Computed values

Within r2SCAN, LaPd2Al2 (I4/mmm) is found to have a volume per atom of 19.9 Å³/atom.
Sn2Al3Ru8Ta3 (P4/mmm) was studied in r²SCAN+rVV10, where its volume per atom equals 14.8 Å³/atom.
BaNa5Br7 (Cmcm) was studied in r²SCAN+rVV10, where its volume per atom equals 28.0 Å³/atom.
Within r²SCAN+rVV10, PrLaGeCl2 (P3m1) is found to have a volume per atom of 29.0 Å³/atom.